Simulation summary

| crystal | symmetry | case | functional | lowest optical phonon frequency at Γ (imaginary shown as negative) [cm-1] | mean phonon thermal conductivity κph at a temperature of 300 K [W/m·K] | phonon thermal conductivity perpendicular to the c-axis at room temperature [W/m·K] | isotropic average of the lattice thermal conductivity tensor at room temperature in the absence of isotopic disorder [W/m·K] |
|---|---|---|---|---|---|---|---|
| AlIn2P2As | No. 119 | (001) plane strained biaxially by -0.8% | PET-OMAD-S+D3(BJ) (machine-learned potential) | 49.98 | 15.64 | 17.99 | 15.66 |